At the r²SCAN level, cubic GaMn$_{3}$C in Pm$\bar{3}$m shows an interband ε2 (0.5 eV) of 41, an interband ε2 (0.75 eV) of 28, an interband ε2 (1 eV) of 28, an interband ε2 (1.25 eV) of 21, an interband ε2 (1.5 eV) of 24 and an interband ε2 (2 eV) of 19.